Task: estimate the r²SCAN result for Sr₂MgPt₄As₃ (P4̄m2).
Answer: width of hyperbolic range 0.00 eV and mean interband ε2 from 800 to 2500 nm 22

Task: estimate the r²SCAN result for TbBi2O4Br (P4/mmm).
Answer: field gradient Vzz (Bi) -22.8 ×10²¹ V/m², field gradient's asymmetry (Bi) 0.00, quadrupole coupling size (Bi) 232 MHz, highest NQR line (Bi) 38.7 MHz, field gradient Vzz (O) 6.67 ×10²¹ V/m² and field gradient's asymmetry (O) 0.90

Q: What does r²SCAN give for CrH2 (I4/mmm)?
A: The energy of formation is 0.00 eV/atom.

Task: estimate the r²SCAN result for La₆ZrO₁₂ (R3̄).
Answer: states at the Fermi level per eV per atom of its element (La 5d) 0.033, states at the Fermi level per eV per atom of its element (La 4f) 0.048, states at the Fermi level per eV per atom of its element (Zr 4d) 0.008 and states at the Fermi level per eV per atom of its element (O 2p) 0.55

Task: estimate the r²SCAN result for SrTiRhP2 (I-4m2).
Answer: wavelength (dip in reflectance) 660 nm and reflectance (dip in reflectance) 33 %

Task: estimate the r²SCAN result for CaMg3Ga2 (Immm).
Answer: elastic constant (C44) 24.8 GPa, elastic constant (C55) 29.2 GPa and elastic constant (C66) 42.5 GPa

Task: estimate the r²SCAN result for Hf₃RhO (Cmcm).
Answer: energy of formation -1.51 eV/atom

Task: estimate the r²SCAN result for ThRu₂B₂ (Fddd).
Answer: interband ε2 (3 eV) 19 and interband ε2 (5 eV) 10

Task: estimate the r²SCAN result for PdAuGa2 (C2/m).
Answer: unscreened plasma energy of free electrons 7.63 eV, least unscreened plasma energy over polarisations 5.78 eV, lowest plasmon 12.23 eV, plasmonic quality −ε1/ε2 at 633 nm 0.96, sunlight absorbed by an opaque piece 30 % and daylight through a 10 nm film 43 %

Q: What does r²SCAN give for yttrium(III) oxide (P4₂/mcm)?
A: The net moment is 0.00 μB/atom.

Task: estimate the r2SCAN with HSE06 band edges result for Sr on Sc's site in Sr2Sc2(B2O5)(BO3)2 (P-1) (in the growth that favours it most) (remark: further charges may be stable).
Answer: formation energy with Fermi level at valence band top (charge 0) 2.00 eV and formation energy with Fermi level at valence band top (charge -1) 3.57 eV

Q: What does r²SCAN give for Sr₂Zn₇Si (P4̄m2)?
A: The mean Bader charge (Sr) is 1.36 e, the mean Bader charge (Zn) is -0.31 e and the mean Bader charge (Si) is -0.59 e.

Task: estimate the r2SCAN+rVV10 and r2SCAN result for RhSF (P3m1).
Answer: mean longitudinal polar phonon 40 meV

Task: estimate the r²SCAN result for Am₂Pd₂Zn (Immm).
Answer: reflectance (450 nm) 50 %, reflectance (550 nm) 52 %, reflectance (633 nm) 54 % and reflectance (650 nm) 55 %

Q: What does HSE06 give for Co3CuSn4 (P3m1)?
A: The net moment is 0.71 μB/atom.

Task: estimate the r²SCAN result for ScIrAl (P-62m).
Answer: absorption of a small sphere in water (400 to 700 nm) 13 μm²/μm³ and absorption of a small sphere in water (700 to 1350 nm) 5.5 μm²/μm³

Q: What does HSE06 give for Li2RuF6 (P42/mnm)?
A: The computed least direct gap is 2.69 eV.

Q: What does r²SCAN give for RbCu3Sc2S5 (Cmcm)?
A: The electron density of states mass is 3.4 m_e, the effective density of conduction states at 300 K is 1.6e+20 per cm³, the distance to the next conduction band is 0.00 eV, the hole mass is 0.74 m_e, the hole density of states mass is 0.89 m_e and the effective density of valence states at 300 K is 2.1e+19 per cm³.

Q: What does r²SCAN give for CoNi₃P₂ (Ibam)?
A: The net moment is 0.00 μB/atom.

Task: estimate the r²SCAN result for Sc₆RhTe₂ (P6̄2m).
Answer: nearest neighbours (Sc–Rh) 2.67 Å and nearest neighbours (Sc–Te) 3.01 Å

Q: What does r2SCAN+rVV10 give for GeSe2F5 (C2/m)?
A: The elastic constant (C44) is 19.3 GPa, the elastic constant (C55) is 13.3 GPa, the elastic constant (C66) is 18.0 GPa, the elastic constant (C15) is 1.4 GPa, the elastic constant (C25) is 11.4 GPa and the elastic constant (C35) is 15.1 GPa.

Q: What does r²SCAN give for LaPdAuSn (P3̄m1)?
A: The colour CIELAB (L*) is 71, the colour CIELAB (a*) is -2, the colour CIELAB (b*) is -2 and the colour CIELAB (C*) is 2.

Task: estimate the r2SCAN+rVV10 result for KFeSe2 (C2/c).
Answer: shear modulus 10.7 GPa, Young's modulus 27.5 GPa, Poisson ratio 0.29, density 3.88 g/cm³, hydrostatic bulk modulus 20.8 GPa and universal anisotropy index 2.2

Task: estimate the r2SCAN with HSE06 band edges result for In vacancy in ZnInPS (R3m) (in the growth that favours it most) (remark: further charges may be stable).
Answer: formation energy with Fermi level in mid gap 2.20 eV

Q: What does r2SCAN+rVV10 give for CuC₅ (P3̄m1)?
A: The volume is 9.2 Å³/atom.

Q: What does r²SCAN give for Ta₅Co (C2/m)?
A: The energy of formation is -0.04 eV/atom.

Q: What does r²SCAN give for CaTiSi₂O₇ (C2) (remark: signs depend on the cell's orientation)?
A: The ions' part of the Pockels coefficient (r41) is 5.47 pm/V, the ions' part of the Pockels coefficient (r43) is -3.07 pm/V, the ions' part of the Pockels coefficient (r32) is -3.00 pm/V, the ions' part of the Pockels coefficient (r52) is 1.07 pm/V, the ions' part of the Pockels coefficient (r63) is 0.97 pm/V and the ions' part of the Pockels coefficient (r12) is -1.55 pm/V.

Q: What does r2SCAN+U give for ordered W₀.₅Mo₀.₅O₃ (P2₁/c)?
A: The density is 5.87 g/cm³ and the energy above competing phases is 3 meV/atom.

Task: estimate the r²SCAN result for LaAu₄In₅ (C2/m).
Answer: mean Bader charge (La) 1.69 e, mean Bader charge (Au) -1.06 e and mean Bader charge (In) 0.51 e

Task: estimate the r2SCAN+rVV10 with HSE06 band edges result for a tetragonal SrAu₂O₄(100)/t-HfO₂(101) stack.
Answer: valence offset (film less substrate) 0.431 eV and conduction offset (film less substrate) -2.74 eV

Task: estimate the r²SCAN result for ZnTaO₃F (P1̄).
Answer: shear modulus 36.1 GPa, Young's modulus 93.0 GPa, Poisson ratio 0.29, density 6.81 g/cm³, hydrostatic bulk modulus 42.4 GPa and universal anisotropy index 4.4

Task: estimate the Meep, on r2SCAN+U with the gap of HSE06 result for Na₄Ni₅O₁₀ (P1̄).
Answer: wire-grid extinction ratio at 248 nm 25.9 dB and wire-grid transmittance at 248 nm 45 %